{"formula": "Pt8Sn", "sg": "I4/mmm, No. 139", "xc": "PET-MAD-S 1.6 (machine-learned potential)", "conventional cell volume (Z = 2) [Å³]": 283.7}
{"formula": "La2AsN", "sg": "P4/mmm, No. 123", "xc": "SevenNet-0 (machine-learned potential)", "volume of the conventional unit cell [Å³]": 97.83, "number of atoms in the cell": 4, "volume per atom [Å³]": 24.46}
{"formula": "LaCu2O4", "sg": "C2/c, No. 15", "xc": "r2SCAN+U", "unit cell volume (Z = 4) [Å³]": 337.7}
{"formula": "Al4PAs2Sb", "sg": "Pm, No. 6", "xc": "GFN1-xTB (tight binding)", "volume of the conventional unit cell [Å³]": 178.3, "number of formula units Z": 1}
{"formula": "TiCu3Au", "sg": "Cm, No. 8", "xc": "DFT-LDA", "unit cell volume [Å³]": 128.7, "number of atoms in the cell": 10, "volume per atom [Å³]": 12.87}
{"formula": "potassium plumbate", "sg": "Pnma, No. 62", "xc": "r2SCAN meta-GGA", "volume of the conventional unit cell (24 atoms) [Å³]": 442.6}
{"formula": "BaSrHf2O6", "sg": "P4/mmm, No. 123", "xc": "AM05", "unit cell volume [Å³]": 140.8, "number of formula units Z": 1}
{"formula": "LaCuIn3", "sg": "Fmm2", "xc": "HSE06 hybrid DFT", "unit cell volume (20 atoms) [Å³]": 481.0, "volume per atom [Å³]": 24.05}